DFT results

Within DFT (r2SCAN), CoNb₂Pt (space group P4/mmm) is found to have an energy above hull of 56 meV/atom, a cohesive energy of 6.18 eV/atom, a states at Fermi level of 0.78 per eV per atom, an unenhanced Sommerfeld coefficient of 7.36 mJ/(mol K²), a density of 11.86 g/cm³ and a formation energy with spin-orbit coupling of -0.365 eV/atom. Within DFT (r2SCAN), LiNdO₆Ti₂ (space group Pmc2₁) is found to have an isochoric heat capacity (50 K) of 18 J/(mol K), an isochoric heat capacity (100 K) of 67 J/(mol K), an isochoric heat capacity (200 K) of 149 J/(mol K), an isochoric heat capacity (298 K) of 190 J/(mol K), an isochoric heat capacity (600 K) of 231 J/(mol K) and an isochoric heat capacity (1000 K) of 243 J/(mol K). Within DFT (r2SCAN), La2Rh3PdSi4 (space group P-4m2) is found to have an energy above hull of 63 meV/atom, a cohesive energy of 5.72 eV/atom, a states at Fermi level of 0.72 per eV per atom, an unenhanced Sommerfeld coefficient of 16.9 mJ/(mol K²) and a density of 7.53 g/cm³. Within PBEsol+DMFT at 600 K with a fixed double counting, CSnTi₂ MAX phase is found to have a magnetic ions' share of the states at the poorer edge of the gap by DMFT, taken as 0 if there is no gap or a wide band sets it of 0.00 % and an electronic heat capacity coefficient by DMFT of 4.660 mJ/(mol K²). Within PBEsol+DMFT, the (100) surface of TiAgAl2 (space group I-4m2) (3.9 Å film) is found to have an electronic heat capacity coefficient γ of 24.612 mJ/(mol K²). Hf2TiO6 (space group P21/c) was studied in r2SCAN, harmonic, at constant volume, where its harmonic heat capacity at 298 K by r2SCAN equals 167.4 J/(mol K). O₂SSc₂ (space group P3̄m1) was studied in PET-OMAD-S (machine-learned potential), where its lowest optical phonon at the zone centre (negative if imaginary) equals 190.7 cm⁻¹, its mean linear thermal expansion coefficient at 300 K equals 9.107 10⁻⁶/K, its thermal expansion coefficient across the c axis at 300 K equals 7.421 10⁻⁶/K, its thermal expansion coefficient along the c axis at 300 K equals 12.48 10⁻⁶/K, its mean Grüneisen parameter at 300 K equals 1.548 and its heat capacity at constant pressure at 300 K equals 102.00 J/(mol K). Within DFT (r2SCAN), gamma-BrCu is found to have a vibrational entropy (50 K) of 19.2 J/(mol K), a vibrational entropy (100 K) of 42.0 J/(mol K), a vibrational entropy (200 K) of 72.4 J/(mol K), a vibrational entropy (298 K) of 91.4 J/(mol K), a vibrational entropy (600 K) of 125.8 J/(mol K) and a vibrational entropy (1000 K) of 151.2 J/(mol K). In experiments on it, the standard entropy is 96.11 J/(mol K) (298 K). Within DFT (r2SCAN), Ca3La3Sn4 (space group Amm2) is found to have an energy above hull of 32 meV/atom, a cohesive energy of 3.94 eV/atom, a states at Fermi level of 0.38 per eV per atom, an unenhanced Sommerfeld coefficient of 9.0 mJ/(mol K²), a density of 5.17 g/cm³ and a formation energy with spin-orbit coupling of -0.838 eV/atom. Cd₄Se₅Zn (space group R3m) was studied in r2SCAN+rVV10, where its vibrational entropy (50 K) equals 84 J/(mol K), its vibrational entropy (100 K) equals 185 J/(mol K), its vibrational entropy (200 K) equals 330 J/(mol K), its vibrational entropy (298 K) equals 424 J/(mol K), its vibrational entropy (600 K) equals 594 J/(mol K) and its vibrational entropy (1000 K) equals 721 J/(mol K). Within PET-OMAD-S (machine-learned potential), GeO₈Si₂Sn (space group Cmm2) is found to have a lowest optical phonon at the zone centre (negative if imaginary) of 154.9 cm⁻¹, a mean linear thermal expansion coefficient at 300 K of 5.221 10⁻⁶/K, a mean Grüneisen parameter at 300 K of 1.238, a heat capacity at constant pressure at 300 K of 199.0 J/(mol K) and an entropy at 298.15 K of 151.7 J/(mol K). NbWCr2 (space group Fm-3m) was studied in DFT (r2SCAN), where its energy above hull equals 166 meV/atom, its cohesive energy equals 5.21 eV/atom, its states at Fermi level equals 0.54 per eV per atom, its unenhanced Sommerfeld coefficient equals 5.12 mJ/(mol K²), its density equals 11.16 g/cm³ and its formation energy with spin-orbit coupling equals 0.141 eV/atom. Within DFT (r2SCAN), IrLa₄Pd (space group C2/c) is found to have an energy above hull of 58 meV/atom, a cohesive energy of 5.07 eV/atom, a states at Fermi level of 1.05 per eV per atom, an unenhanced Sommerfeld coefficient of 14.76 mJ/(mol K²), a density of 7.38 g/cm³ and a formation energy with spin-orbit coupling of -0.573 eV/atom. Rh₂SnTa (space group I4/mmm) was studied in DFT (r2SCAN), where its energy above hull equals 80 meV/atom, its cohesive energy equals 6.00 eV/atom, its states at Fermi level equals 0.66 per eV per atom, its unenhanced Sommerfeld coefficient equals 6.24 mJ/(mol K²), its density equals 13.06 g/cm³ and its formation energy with spin-orbit coupling equals -0.477 eV/atom. Within DFT (r2SCAN), CuInLa₄ (space group C2/c) is found to have an energy above hull of 75 meV/atom, a cohesive energy of 3.91 eV/atom, a states at Fermi level of 1.07 per eV per atom, an unenhanced Sommerfeld coefficient of 15.12 mJ/(mol K²) and a density of 6.60 g/cm³. Within PBEsol+DMFT, MoCo2 (space group Cmcm) (at 5 GPa) is found to have an electronic heat capacity coefficient γ of 10.035 mJ/(mol K²).